DFT results

PbSi$_{4}$C$_{7}$ (space group Amm2) was studied in rev-vdW-DF2, where its unit-cell volume equals 352.7 Å³ and its number of atoms in the cell equals 24. Cr3O5 (space group C2/c) was studied in r²SCAN+U, where its unit-cell volume (32 atoms) equals 316.2 Å³ and its volume per atom equals 9.880 Å³. Sc$_{2}$MnSe$_{2}$S$_{2}$ (space group Cm) was studied in r2SCAN, where its unit-cell volume (14 atoms) equals 302.4 Å³ and its volume per atom equals 21.60 Å³. NbCuRb$_{2}$Te$_{4}$ (space group Fddd) was studied in r²SCAN+rVV10, where its unit-cell volume (64 atoms) equals 2312 Å³. Ti8NiHg3 (space group P4/mmm) was studied in PET-OMat-S (machine-learned potential), where its unit-cell volume equals 210.1 Å³ and its number of formula units Z equals 1. C$_{9}$H$_{8}$N$_{2}$O (space group P2$_{1}$) was studied in r²SCAN+rVV10, where its unit-cell volume equals 349.2 Å³ and its number of atoms in the cell equals 40. Within r²SCAN+D3(BJ), TiGeSi2O8 (space group Immm) is found to have a unit-cell volume (24 atoms) of 210.1 Å³. Within r2SCAN, Zn$_{3}$Ba$_{2}$Se$_{5}$ (space group Cm) is found to have a unit-cell volume (20 atoms) of 553.4 Å³.